According to rev-vdW-DF2, MgGeSi2O6 [R3, #146] has a unit cell volume (hexagonal axes) of 350.0 Å³ and a number of formula units Z of 3. At the r2SCAN level, Zr2RhIrBi2 [Pm, #6] shows a unit cell volume (Z = 4) of 530.6 Å³ and a volume per atom of 22.11 Å³. At the r2SCAN+rVV10 level, MoO3Cl [P1] shows a cell volume V of 175.6 Å³ and a number of atoms in the cell of 10. At the r2SCAN+U+rVV10 level, Tl3MnCl7 [P4/mbm] shows a unit cell volume (22 atoms) of 584.5 Å³. At the PBEsol level, Ge3PbC4 [Pm] shows a conventional cell volume (8 atoms) of 117.1 Å³. At the PBEsol level, NbMo5W [Pm, #6] shows a unit cell volume of 219.3 Å³ and a number of formula units Z of 2. According to rigid-ion Morse (force field), TiSi2O6 [C2] has a unit cell volume of 258.5 Å³ and a number of atoms in the cell of 18. At the PET-OMat-S (machine-learned potential) level, NbCoNi2Si5 [Imm2, #44] shows a volume of the unit cell (18 atoms) of 251.1 Å³. According to PBE+D3(BJ), InB3N4 [Imm2, #44] has a conventional cell volume of 182.5 Å³, a number of formula units Z of 2 and a volume per atom of 11.41 Å³. According to r2SCAN, MoPtGa [Cmmm, #65] has a unit cell volume (Z = 4) of 183.0 Å³. According to PBEsol, W2CoNi [C2/m, #12] has a cell volume V (8 atoms) of 105.7 Å³. At the PBEsol level, β-quartz SiO2 shows a unit cell volume (Z = 3) of 124.7 Å³.